First-principles data

compound	symmetry	system	method	result
CrPSe2S2	C2/m	at 600 K	r2SCAN+rVV10	wavenumber below which modes carry 50% of the heat in a polycrystal with 100 nm grains 48 cm^-1; wavenumber below which modes carry 90% of the heat in a polycrystal with 100 nm grains 112 cm^-1
cesium lithium thallium fluoride (Cs2LiTlF6)	Fm-3m	-	r²SCAN	magnetic moment per atom 0.00 μB/atom